{"formula": "K2LiAs", "sg": "R3m", "xc": "TASK", "remark": "doubtful", "directional harmonic mean hole mass ⟨1/mh*⟩⁻¹ [m₀]": 0.816}
{"formula": "BiTlLiCs", "sg": "R3m, no. 160", "xc": "MS2", "directional harmonic mean hole mass ⟨1/mh*⟩⁻¹ [m₀]": 0.360}
{"formula": "ordered Mg0.25Hg0.5Zn0.25S", "sg": "P3m1, no. 156", "xc": "DFT-PBEsol", "directional harmonic mean hole mass ⟨1/mh*⟩⁻¹ [m₀]": 0.213, "polycrystalline shear modulus in the Voigt-Reuss-Hill approximation [GPa]": 18.54, "VRH Young's modulus [GPa]": 50.58, "elastic stiffness constant C11 [GPa]": 85.39, "elastic stiffness constant C12 [GPa]": 50.77}
{"formula": "ordered Fr3SeI0.5Br0.5", "sg": "P-6m2, no. 187", "xc": "r²SCAN+D4", "remark": "doubtful", "directional harmonic mean hole mass ⟨1/mh*⟩⁻¹ [m₀]": 3.873}